- BiSb3Si6S18 (P3): DFT-r2SCAN (remark: doubtful: the cell and its end members may not have kept one structure) mixing enthalpy with respect to P63/m Bi2Si3S9 and P63/m Sb2Si3S9 1.019 meV per atom